| Compound | Symmetry | Case | Method | Remark | Result |
|---|---|---|---|---|---|
| Zr2Al4C5 | R-3m | - | DFT-r2SCAN | - | spectral position of the reflectivity minimum 460 nm; minimum reflectance of the dip 22 % |
| Sr₂Mn₃(HPO₄)₂(PO₄)₂ | P2₁/c, no. 14 | (10-1) facet, top layer O, then O and Sr | r2SCAN+U | - | surface energy per unit area 0.87 J/m^2 |
| Ca5Au2Sn | I4/mcm | - | DFT-r2SCAN | - | interband contribution to ε_2 at 0.5 eV 88; interband contribution to ε_2 at 0.75 eV 43; interband contribution to ε_2 at 1 eV 21; interband contribution to ε_2 at 1.25 eV 12; interband contribution to ε_2 at 1.5 eV 12; interband contribution to ε_2 at 2 eV 15 |
| BaAg₂SiSe₄ | I222, no. 23 | n-type carriers | HSE06+SOC | - | thermoelectric power at 600 K and a carrier density of 1e+18 cm⁻³ -408 μV K⁻¹; thermoelectric power at 600 K and a carrier density of 1e+19 cm⁻³ -222 μV K⁻¹; thermoelectric power at 600 K and a carrier density of 1e+20 cm⁻³ -102 μV K⁻¹ |
| K₂ZnTe₂ | Ibam, no. 72 | - | r2SCAN+rVV10 | - | distance to the convex hull 0.0 meV atom⁻¹; cohesive energy of the solid 2.74 eV atom⁻¹; ρ 3.81 g/cm³; DFT+SOC formation energy -1.023 eV atom⁻¹ |
| PrRuGe | P4/nmm, no. 129 | - | DFT-r2SCAN | - | interband contribution to ε_2 at 3 eV 11; interband contribution to ε_2 at 5 eV 9.6 |
| ilmenite-type MgSnO₃ | R-3, no. 148 | holes | r2SCAN+SOC | - | highest power factor normalised by the relaxation time at 300 K 29 ×10¹⁰ W/(m K² s); highest power factor normalised by the relaxation time at 600 K 41 ×10¹⁰ W/(m K² s); highest power factor normalised by the relaxation time at 900 K 42 ×10¹⁰ W/(m K² s) |
| AgAuSb₂Te₂ | Cc, no. 9 | temperature: 600, bands: hse06, carriers: holes, doping: 19 | perturbation theory (r2SCAN) | - | electronic dielectric constant supplied to AMSET 29.7 |
| Hf₃Ru₄Ga | Pmmm, no. 47 | - | DFT-r2SCAN | - | V_zz at the Ga nucleus 2.93 ×10²¹ V/m²; EFG asymmetry parameter η at the Ga site 0.22; Ga quadrupolar coupling magnitude 12.1 MHz; highest Ga NQR frequency 6.10 MHz |
| La₃NiAlS₇ | P6₃, no. 173 | Au atom occupying a Ni lattice site, 1 out of 4 | r2SCAN+rVV10 | not the ground state | calculated HOMO-LUMO gap 0.000 eV |
| NiIrCu₂ | P4mm, no. 99 | - | DFT-r2SCAN | - | average volume of nickel atoms by Bader partitioning 10.4 Å^3; average volume of iridium atoms by Bader partitioning 15.7 Å^3; average volume of copper atoms by Bader partitioning 11.1 Å^3 |
| BaCaMg₆ | Amm2, no. 38 | - | DFT-r2SCAN | - | optical absorption per unit volume of a small spherical particle in water between 400 and 700 nm 27 μm²/μm³; optical absorption per unit volume of a small spherical particle in water between 700 and 1350 nm 3.2 μm²/μm³ |
| Sr₂Ag₄Zn₃Sn | P-4m2, no. 115 | - | DFT-r2SCAN | - | spectral width of the hyperbolic regime 0.00 eV; average interband ε₂ between 800 and 2500 nm 45 |
| PtRhTe₆ | R-3, no. 148 | - | r2SCAN+rVV10 | - | PDOS(E_F) of platinum 5d orbitals per eV per atom of Pt 0.22; PDOS(E_F) of rhodium 4d orbitals per eV per atom of Rh 0.36; PDOS(E_F) of tellurium 5s orbitals per eV per atom of Te 0.026; PDOS(E_F) of tellurium 5p orbitals per eV per atom of Te 0.42 |
| Ta₃GeN | Cmcm, no. 63 | As atom occupying a Ge lattice site, 1 out of 6 | DFT-r2SCAN | - | density of states within about 0.4 eV of the Fermi energy 0.418 states/eV per atom |
| SrRuRhGe2 | I-4m2 | - | DFT-r2SCAN | - | PDOS(E_F) of strontium 4d orbitals per eV per atom of Sr 0.32; PDOS(E_F) of ruthenium 4d orbitals per eV per atom of Ru 0.73; PDOS(E_F) of rhodium 4d orbitals per eV per atom of Rh 0.29; PDOS(E_F) of germanium 4s orbitals per eV per atom of Ge 0.049; PDOS(E_F) of germanium 4p orbitals per eV per atom of Ge 0.26 |